Th7Ru3 (P63mc), Ru and Th on each other's sites, charge: 0; r2SCAN meta-GGA; energy required to interchange two atoms on nearby lattice sites 3.68 eV
In4Sb3As (P-43m), Sn on Sb's site; r²SCAN+rVV10, against HSE06's band edges; acceptor level above the VBM 0.07 eV; distance of the deepest charge transition level from the closer band edge 0.07 eV